* CoAl2 intermetallic (P-62m): PBEsol+DMFT Sommerfeld coefficient γ 2.877 mJ/(mol K²)
* NbRh5 intermetallic, thin film exposing the (100) face, thickness ≈ 8 Å, Hf substituted for the outermost Nb: PBEsol+DMFT Sommerfeld coefficient γ 24.402 mJ/(mol K²)
* Pd6HfSn intermetallic (Fm-3m): PBEsol+DMFT Sommerfeld coefficient γ 3.760 mJ/(mol K²)
* Ti5C4O (Immm): PBEsol+DMFT Sommerfeld coefficient γ 7.25 mJ/(mol K²)
* Zr3Nb3Ir2 intermetallic (Pmm2), +3.38% [100]/[001] shear strain: PBEsol+DMFT Sommerfeld coefficient γ 14.600 mJ/(mol K²)
* TiCo5 intermetallic (Cmmm), (100) facet, 3.5 Å thin film: PBEsol+DMFT Sommerfeld coefficient γ 201.30 mJ/(mol K²)
* ScNi2Ga7 intermetallic (I4/mmm): PBEsol+DMFT Sommerfeld coefficient γ 7.29 mJ/(mol K²)
* NbTiCN (P21/m): PBEsol+DMFT Sommerfeld coefficient γ 3.348 mJ/(mol K²)
* Heusler GaNi2Ta: PBEsol+DMFT Sommerfeld coefficient γ 5.152 mJ/(mol K²)
* lutetium scandium niobium silicide LuScNb2Si2 (P4mm): PBEsol+DMFT Sommerfeld coefficient γ 19.536 mJ/(mol K²)
* LaCuO3 (R-3c), +2.4% uniaxial strain along [0001]: PBEsol+DMFT Sommerfeld coefficient γ 3.640 mJ/(mol K²)
* titanium tantalum vanadium germanide TiTaV2Ge2 (P4mm): PBEsol+DMFT Sommerfeld coefficient γ 7.956 mJ/(mol K²)